Computed values

| Formula | Space group | Functional | Remark | Total magnetic moment [μB per formula unit] |
|---|---|---|---|---|
| Ce1 Pt1 Si1 | No. 109 | r²SCAN | - | 0.00 |
| LaMnSiN | P4/nmm | BEEF-vdW | other calculations of this phase find no net moment | 1.41 |
| Nb1 Ni1 Te6 Zr2 | No. 2 | r²SCAN | - | 0.00 |
| O6 Ta1 Ti2 | No. 162 | r²SCAN | - | 1.00 |
| Ba1 Nb1 O6 Ta1 | No. 146 | r2SCANh | - | 0.00 |
| B1 O3 Tl1 | No. 62 | r2SCAN+rVV10 | - | 0.00 |
| manganese aluminum (MnAl) | No. 123 | WC | other calculations of this phase find no net moment | 2.24 |
| HfPo2 | P-3m1 | r2SCAN+D4 | - | 0.00 |
| S5 Y3 | No. 3 | r2SCAN+rVV10 | - | 0.00 |
| Be3 Se4 Zn1 | No. 215 | r2SCAN+rVV10 | - | 0.00 |
| O5 Pb2 Rh2 | No. 123 | PBE | another spin order may be lower | 1.70 |
| Ge3 N4 W1 | No. 1 | r²SCAN | - | 0.00 |
| Ag3 Sb1 Se4 | No. 31 | HSE06 | - | 0.00 |
| Al1 O6 Rb1 Ti2 | No. 12 | r2SCAN+rVV10 | - | 0.00 |
| Er1 H6 Ni5 | No. 156 | r²SCAN | 4f moments left out; the magnetic order is undecided | 0.75 |
| PbTaO3F | P21/c | r²SCAN | - | 0.00 |
| Al1 Ge1 Si4 Ti3 | No. 36 | r²SCAN | - | 0.00 |
| Hg1 Li2 Sn1 Te4 | No. 121 | r²SCAN | - | 0.00 |
| F7 Li2 U1 | No. 160 | r²SCAN | the magnetic order is undecided | 1.0 |
| Cs6 O1 | No. 139 | r²SCAN | the magnetic order is undecided | 0.47 |
| MgTiB4 | P6/mmm | r²SCAN | - | 0.00 |
| NiBO3 | Cmcm | r²SCAN | - | 1.0 |
| Li6 O7 V2 | No. 12 | r²SCAN | - | 0.00 |
| Hf1 Mn1 N5 Ti4 | No. 129 | PBEsol | the magnetic order is undecided | 0.2 |